Calculated properties

Compound	Symmetry	Method	Result
cinnabar (HgS)	P3221	DFT (LDA)	unit cell volume (6 atoms) 130.7 Å³
MnPCl7	P63	r²SCAN+U	volume of the unit cell (18 atoms) 501.8 Å³
CsAcRh₄As₄	P4/mmm	r²SCAN+rVV10	cell volume V 217.9 Å³; number of atoms in the cell 10
CuMg3Cl8	C2/m	r²SCAN+rVV10	unit-cell volume (Z = 2) 520.6 Å³
ScHf₂Ir₂PtSnBiTe	Imm2	DFT (r2SCAN)	unit cell volume 387.0 Å³; number of atoms in the cell 18; volume per atom 21.50 Å³
Cu3Al	P63/mmc	MACE-MPA-0 (machine-learned potential)	cell volume V (Z = 2) 99.91 Å³; volume per atom 12.49 Å³
beta-cristobalite silicon(IV) oxide	I4̄2d	TPSS	unit cell volume 191.5 Å³; number of atoms in the cell 12; volume per atom 15.96 Å³
CaGeP₂	I4̄2d	DFT-PBEsol	conventional cell volume (Z = 4) 356.4 Å³